Calculated properties

Q: What does r2SCAN meta-GGA give for Hf3Mn2Zn (No. 123)?
A: The interband contribution to ε_2 at 0.5 eV is 60, the interband contribution to ε_2 at 0.75 eV is 46, the interband contribution to ε_2 at 1 eV is 27, the interband contribution to ε_2 at 1.25 eV is 21, the interband contribution to ε_2 at 1.5 eV is 17 and the interband contribution to ε_2 at 2 eV is 15.